G₀W₀@r²SCAN run on Li2CN2 in I4/mmm, start: r²SCAN finished: lowest direct r2SCAN+G0W0 bandgap = 6.38 eV, energy of the minimum direct gap above E_g in r²SCAN-based G₀W₀ = 0.00 eV
G₀W₀@r²SCAN run on Na2Se2O7 in Pnma finished: lowest direct r2SCAN+G0W0 bandgap = 7.48 eV, energy of the minimum direct gap above E_g in r²SCAN-based G₀W₀ = 0.00 eV